Calculated properties

YLaK2Te4 [P2/m] | vdW-DF-cx | direction-averaged hole mass mh (harmonic mean) 0.394 m_0
AgCu4Yb [F-43m] | r²SCAN (remark: without LO-TO splitting) | highest optical phonon frequency at Γ 278 cm⁻¹
lead sulfide (100) on lead zirconate (001) | r²SCAN+rVV10 | work per unit area to separate the interface into two free surfaces 1.27 J m-2 | minimum interfacial distance 2.62 Å | dipole-induced potential shift at the interface 0.287 eV
AlGa2InSb4 [P-42m] | GGA-PBEsol | softest optical mode frequency at q = 0 (negative if unstable) 41.78 cm⁻¹
Al3Ni5 [Cmmm] | LDA (VWN) | density of states within about 0.2 eV of the Fermi energy 0.489 states/eV per atom
schiavinatoite (NbBO4) | r²SCAN | specific heat (300 K) 0.537 J/(g K)
AmMn2BaO5 [P4/mmm] | HSE | computed band gap 0.0 eV
Fe3Al2Si4 [Cmcm] | r²SCAN + SOC (remark: The undoped crystal's own electrons and holes change the coefficient by 10 μV/K or more up to 10²¹ per cm³ at 300 K, up to 10²¹ at 600 K and up to 10²¹ at 900 K, and the second set's often at heavier doping and lower temperature too. Those values hang on the overlap, and on giving electrons and holes the same relaxation time) | thermopower of the undoped material at 300 K assuming DOS-proportional scattering -4 μV K⁻¹ | thermopower of the undoped material at 600 K assuming DOS-proportional scattering 3 μV K⁻¹ | thermopower of the undoped material at 900 K assuming DOS-proportional scattering 12 μV K⁻¹
Al3CuGd3Ge2 [P-62m] | r²SCAN | magnetization M 0.0 Bohr magnetons per atom
Sn2CdTe2Se [C2] | GGA-PBEsol | computed band gap 0.0 eV
SnCuLa2S5 [Cmc21] | r²SCAN | La 5d PDOS at EF (states/eV/La atom) 0.11 | La 4f PDOS at EF (states/eV/La atom) 0.053 | Cu 3d PDOS at EF (states/eV/Cu atom) 0.19 | Sn 5s PDOS at EF (states/eV/Sn atom) 0.66 | Sn 5p PDOS at EF (states/eV/Sn atom) 0.051 | S 3p PDOS at EF (states/eV/S atom) 0.24
In4CoCu11S16 [P-4m2], compare: mixture | LDA | computed Eg (LDA) 0.00 eV